formula	symmetry	theory	remark	magnetic moment per formula unit [μB]
intermetallic Co2Cu	I4/mmm	LDA	another spin order may be lower	3.16
AgCuI2	I-42d	r²SCAN+rVV10	-	0.00
Au3NbTe4 (gold niobium telluride)	P-3m1	r²SCAN+rVV10	-	0.00
RaThTe4 (radium thorium telluride)	P21	r²SCAN+rVV10	-	0.00